AgMgCrF6 (P-31c, No. 163) by r2SCAN+U -> energy above the hull (EAH) 32 meV/atom, density 4.08 g/cm3
Mg2P2Se6 (R-3, No. 148) by r2SCAN+rVV10 -> average second-order on-site IFC of Mg atoms 72 N/m, average second-order on-site IFC of P atoms 307 N/m, average second-order on-site IFC of Se atoms 126 N/m
CsK2CeI8 (P2/m) by r2SCAN+rVV10 -> magnitude of the Ce spin magnetic moment with spin-orbit coupling 0.33 Bohr magnetons, net μ_spin (SOC) 0.24 μB per formula unit
Ca2ScPt7P3 (I-4m2, No. 119) by r2SCAN -> magnetization M 0.0 μB per atom
delta′-SrSiO3(001) (P21/c, No. 14), terminated by O over SrO, from the bulk band edges by HSE06 -> surface electron affinity 1.0 eV
Ni2SbTe3 (C2/m, No. 12) by r2SCAN -> density of states at the Fermi level 0.59 per eV per atom
In2UI4Cl2 (C2/m, No. 12) by r2SCAN+rVV10 -> enthalpy of formation -1.1 eV per atom
Pd7B3 (P63mc, No. 186) by PBEsol -> bulk modulus K 212 GPa
U2N3(10-11) (P-3m1, No. 164), t_film = 8.3 Å by LDA -> magnetization M 0.5 μB per atom
Mg4ZnSe5 (R3m, No. 160) by r2SCAN+rVV10 -> specific heat capacity at constant volume cV (T = 298 K) 0.412 J/g·K
Nb2VO3 (P4/mmm, No. 123) by r2SCAN -> bulk modulus K 242 GPa
Rb2Ga2Sb2Se (C2/m, No. 12) by r2SCAN+rVV10 -> energy above the hull (EAH) 58 meV/atom, cohesive energy of the solid 2.91 eV per atom, density 4.56 g/cm3, ΔEf with SOC -0.622 eV per atom
La3TlO (Pm-3m, No. 221) by r2SCAN -> bulk modulus K 71 GPa
Rb2CoI4 (P21/m, No. 11) by r2SCAN+U+rVV10 -> percent expansion of the a axis for 1% volume expansion 0.49, percentage b-axis strain at 1% volumetric strain 0.36, Δc/c (%) per 1% ΔV/V 0.11
Pt3ZnB (C2/m, No. 12) by r2SCAN -> unscreened Drude ħω_p 5.75 eV, minimum unscreened plasma energy over polarizations 4.69 eV, lowest-energy plasmon 21.73 eV, −ε′/ε″ (633 nm) 0.18, solar absorptivity of the opaque material 37 %, T_lum (film thickness 10 nm) 25 %
SrAu10Ga2 (Fmmm, No. 69) by r2SCAN -> spectral reflectance R(λ) at 450 nm 64 %, spectral reflectance R(λ) at 550 nm 74 %, spectral reflectance R(λ) at 633 nm 75 %, spectral reflectance R(λ) at 650 nm 75 %
Ga7BN8 (Cm), interstitial N by r2SCAN with HSE06 band edges (remark: further charges may be stable) -> Ec − ε(+3/+2) 3.19 eV, ε(+2/+1) − Ev 1.01 eV, Ec − ε(+2/+1) 2.38 eV, ε(+1/0) − Ev 1.14 eV, Ec − ε(+1/0) 2.25 eV
Mg2ZnS3 (Cc, No. 9), lithium on the zinc site (Li_{Zn}) by r2SCAN with HSE06 band edges (remark: further charges may be stable) -> number of unpaired electrons per defect of charge 0 1, number of unpaired electrons per defect of charge -1 0.00
Fm-3m BaTe(100) on P3121 GeO2(10-11) by r2SCAN+rVV10 with HSE06 band edges -> valence band step from GeO2 to BaTe 3.53 eV, conduction band step from GeO2 to BaTe 0.14 eV
MgPb4S5 (R3m) by rev-vdW-DF2 -> electron effective mass m* 0.94 m_0
Hf6NbN7 (R3m, No. 160) by r2SCAN -> shear modulus G 183 GPa, E 450 GPa
ThNBr (P4/nmm, No. 129), valence-band holes by HSE06+SOC -> thermoelectric power at 600 K and a carrier density of 1e+18 cm⁻³ 769 uV/K, thermoelectric power at 600 K and a carrier density of 1e+19 cm⁻³ 570 uV/K, thermoelectric power at 600 K and a carrier density of 1e+20 cm⁻³ 373 uV/K, thermoelectric power at 600 K and a carrier density of 1e+21 cm⁻³ 180 uV/K
ZrNbAl4 (F-43m), +1% biaxial strain in the (001) plane, other dimensions held by r2SCAN -> density of electronic states g(E) within roughly 0.2 eV on either side of the Fermi level 0.371 states/eV per atom, strain energy Es 3.471 meV/atom, average in-plane normal stress (+ tensile, − compressive) 3.252 GPa
CaGeTe2 (R-3m, No. 166), at 4 gigapascals by PBEsol -> lowest ω_opt(Γ) (< 0 if imaginary) 99.04 1/cm, mean high-frequency relative permittivity 14.44, directionally averaged long-wavelength refractive index 3.800